Computed values

Calculations on tetragonal Mg<sub>15</sub>PtO<sub>16</sub> (P4<sub>2</sub>/mmc) with r2SCAN0 yield a volume of the conventional unit cell (Z = 2) of 611.8 Å³. With SevenNet-0 (machine-learned potential), we obtain for MgAuSn (P63mc) a unit cell volume of 137.2 Å³ and a number of atoms in the cell of 6. Calculations on rhombohedral V<sub>8</sub>Ga<sub>4</sub>BC<sub>3</sub> (R3m) with PBEsol yield a conventional cell volume (hexagonal axes) of 566.4 Å³, a number of atoms in the cell of 48 and a volume per atom of 11.80 Å³. With PET-OMAD-S (machine-learned potential), we obtain for trigonal Cd<sub>3</sub>HgSe<sub>4</sub> (P3m1) a unit cell volume of 226.5 Å³, a number of formula units Z of 1 and a volume per atom of 28.32 Å³. With r2SCAN+rVV10, we obtain for arsenopyrite-type RuSbTe (P21/c) a volume of the conventional unit cell (Z = 4) of 266.9 Å³. With PET-MAD-S 1.6 (machine-learned potential), we obtain for tetragonal ZrTi<sub>4</sub>N<sub>5</sub> (I4/m) a unit cell volume of 202.5 Å³ and a number of formula units Z of 2. Calculations on rhombohedral InGa<sub>4</sub>P<sub>5</sub> (R3m) with LDA yield a volume of the conventional unit cell (hexagonal axes) of 619.0 Å³ and a number of atoms in the cell of 30. With SevenNet-l3i5 (machine-learned potential), we obtain for half-Heusler ZrIrAs a unit-cell volume (12 atoms) of 234.9 Å³. Calculations on rhombohedral La<sub>2</sub>Au<sub>4</sub>AgPb (R-3m) with MACE-MPA-0 (machine-learned potential) yield a unit cell volume (hexagonal axes, Z = 3) of 578.9 Å³ and a volume per atom of 24.12 Å³. Calculations on hexagonal YbCuAl (P-62m) with r2SCAN yield a volume of the conventional unit cell (9 atoms) of 168.2 Å³ and a volume per atom of 18.69 Å³. Calculations on rock-salt ZrN (Fm-3m) with r2SCAN yield a cell volume V (8 atoms) of 96.45 Å³. With PBE, we obtain for O3-sodium chromite a unit cell volume (hexagonal axes, 12 atoms) of 124.6 Å³. Calculations on monoclinic Cd<sub>3</sub>Zn<sub>2</sub>SeTe<sub>2</sub>S<sub>2</sub> (Pm) with Stillinger-Weber (force field) yield a unit cell volume of 534.0 Å³, a number of formula units Z of 2 and a volume per atom of 26.70 Å³. Calculations on GaAlP2 (C2/m) with r2SCAN+D3(BJ) yield a volume of the unit cell of 327.1 Å³ and a number of formula units Z of 4. With LAK, we obtain for orthorhombic K<sub>4</sub>Mg<sub>2</sub>SnSi (Amm2) a cell volume of 586.5 Å³ and a number of atoms in the cell of 16. With PBEsol, we obtain for tetragonal Ta<sub>8</sub>Nb<sub>2</sub>MnMo (I4/mmm) a unit-cell volume of 403.5 Å³ and a number of formula units Z of 2.